1. KMnSb (P4/nmm): r2SCAN+rVV10 isochoric heat capacity (50 K) 31.2 J/(mol K), isochoric heat capacity (100 K) 57.0 J/(mol K), isochoric heat capacity (200 K) 69.6 J/(mol K), isochoric heat capacity (298 K) 72.3 J/(mol K), isochoric heat capacity (600 K) 74.1 J/(mol K), isochoric heat capacity (1000 K) 74.7 J/(mol K)
2. monoclinic Na₂Cr₂TiS₆ (C2/m): DFT-r2SCAN isochoric heat capacity (50 K) 45 J/(mol K), isochoric heat capacity (100 K) 131 J/(mol K), isochoric heat capacity (200 K) 219 J/(mol K), isochoric heat capacity (298 K) 246 J/(mol K), isochoric heat capacity (600 K) 267 J/(mol K), isochoric heat capacity (1000 K) 272 J/(mol K)
3. hexagonal Gd₃WO₆(BO₃) (P6₃): DFT-r2SCAN isochoric heat capacity (50 K) 48 J/(mol K), isochoric heat capacity (100 K) 116 J/(mol K), isochoric heat capacity (200 K) 204 J/(mol K), isochoric heat capacity (298 K) 255 J/(mol K), isochoric heat capacity (600 K) 315 J/(mol K), isochoric heat capacity (1000 K) 335 J/(mol K)
4. Zn2Sn2AsP3 (C2): DFT-r2SCAN isochoric heat capacity (50 K) 52.8 J/(mol K), isochoric heat capacity (100 K) 108.0 J/(mol K), isochoric heat capacity (200 K) 163.2 J/(mol K), isochoric heat capacity (298 K) 180.8 J/(mol K), isochoric heat capacity (600 K) 194.4 J/(mol K), isochoric heat capacity (1000 K) 197.6 J/(mol K)
5. Cs3(B12H12)Cl (R-3m): DFT-r2SCAN isochoric heat capacity (50 K) 101 J/(mol K), isochoric heat capacity (100 K) 134 J/(mol K), isochoric heat capacity (200 K) 199 J/(mol K), isochoric heat capacity (298 K) 297 J/(mol K), isochoric heat capacity (600 K) 484 J/(mol K), isochoric heat capacity (1000 K) 585 J/(mol K)
6. ScOF (P21/c): DFT-r2SCAN isochoric heat capacity (50 K) 6.6 J/(mol K), isochoric heat capacity (100 K) 23.4 J/(mol K), isochoric heat capacity (200 K) 47.7 J/(mol K), isochoric heat capacity (298 K) 59.1 J/(mol K), isochoric heat capacity (600 K) 70.2 J/(mol K), isochoric heat capacity (1000 K) 73.2 J/(mol K)
7. TiCrAs (P-62m): DFT-r2SCAN isochoric heat capacity (50 K) 12.3 J/(mol K), isochoric heat capacity (100 K) 38.4 J/(mol K), isochoric heat capacity (200 K) 61.5 J/(mol K), isochoric heat capacity (298 K) 68.4 J/(mol K), isochoric heat capacity (600 K) 73.2 J/(mol K), isochoric heat capacity (1000 K) 74.1 J/(mol K)
8. monoclinic Cu₂HgSiTeS₃ (Cm): DFT-r2SCAN isochoric heat capacity (50 K) 66.4 J/(mol K), isochoric heat capacity (100 K) 117.6 J/(mol K), isochoric heat capacity (200 K) 164.8 J/(mol K), isochoric heat capacity (298 K) 181.6 J/(mol K), isochoric heat capacity (600 K) 194.4 J/(mol K), isochoric heat capacity (1000 K) 197.6 J/(mol K)
9. hexagonal AgCuFe₂O₄ (P6̄m2): r2SCAN+U isochoric heat capacity (50 K) 33.6 J/(mol K), isochoric heat capacity (100 K) 72.8 J/(mol K), isochoric heat capacity (200 K) 130.4 J/(mol K), isochoric heat capacity (298 K) 160.0 J/(mol K), isochoric heat capacity (600 K) 188.0 J/(mol K), isochoric heat capacity (1000 K) 195.2 J/(mol K)
10. trigonal Mg₂Al₂Se₃S₂ (P3̄m1): r2SCAN+rVV10 isochoric heat capacity (50 K) 47.7 J/(mol K), isochoric heat capacity (100 K) 114.3 J/(mol K), isochoric heat capacity (200 K) 178.2 J/(mol K), isochoric heat capacity (298 K) 199.8 J/(mol K), isochoric heat capacity (600 K) 217.8 J/(mol K), isochoric heat capacity (1000 K) 222.3 J/(mol K)
11. orthorhombic Hf(SO₄)₂·4H₂O (Fddd): r2SCAN+rVV10 isochoric heat capacity (50 K) 46 J/(mol K), isochoric heat capacity (100 K) 115 J/(mol K), isochoric heat capacity (200 K) 221 J/(mol K), isochoric heat capacity (298 K) 299 J/(mol K), isochoric heat capacity (600 K) 419 J/(mol K), isochoric heat capacity (1000 K) 481 J/(mol K)
12. trigonal tellurium (Te) (P3₁21): r2SCAN+rVV10 isochoric heat capacity (50 K) 15.1 J/(mol K), isochoric heat capacity (100 K) 21.5 J/(mol K), isochoric heat capacity (200 K) 24.0 J/(mol K), isochoric heat capacity (298 K) 24.5 J/(mol K), isochoric heat capacity (600 K) 24.8 J/(mol K), isochoric heat capacity (1000 K) 24.9 J/(mol K) [measured: heat capacity = 25.5 J/(mol K) (hexagonal)]
13. monoclinic K₂Mg₃Cl₈ (C2/m): r2SCAN+rVV10 isochoric heat capacity (50 K) 91 J/(mol K), isochoric heat capacity (100 K) 199 J/(mol K), isochoric heat capacity (200 K) 280 J/(mol K), isochoric heat capacity (298 K) 303 J/(mol K), isochoric heat capacity (600 K) 318 J/(mol K), isochoric heat capacity (1000 K) 322 J/(mol K)
14. BaH2 (Pnma): DFT-r2SCAN isochoric heat capacity (50 K) 15.9 J/(mol K), isochoric heat capacity (100 K) 22.5 J/(mol K), isochoric heat capacity (200 K) 33.6 J/(mol K), isochoric heat capacity (298 K) 45.6 J/(mol K), isochoric heat capacity (600 K) 64.2 J/(mol K), isochoric heat capacity (1000 K) 70.5 J/(mol K) [measured: heat capacity = 46 J/(mol K) (298 K)]
15. MnRhTiS4 (Cm): DFT-r2SCAN isochoric heat capacity (50 K) 32.2 J/(mol K), isochoric heat capacity (100 K) 86.8 J/(mol K), isochoric heat capacity (200 K) 140.7 J/(mol K), isochoric heat capacity (298 K) 157.5 J/(mol K), isochoric heat capacity (600 K) 170.1 J/(mol K), isochoric heat capacity (1000 K) 172.9 J/(mol K)
16. hexagonal Nb₄AlC₃ (P6₃/mmc): DFT-r2SCAN isochoric heat capacity (50 K) 16.0 J/(mol K), isochoric heat capacity (100 K) 63.2 J/(mol K), isochoric heat capacity (200 K) 121.6 J/(mol K), isochoric heat capacity (298 K) 152.8 J/(mol K), isochoric heat capacity (600 K) 184.8 J/(mol K), isochoric heat capacity (1000 K) 193.6 J/(mol K) [measured: heat capacity = 158 J/(mol K) (Ti4AlN3 type, ceramic, 298 K)]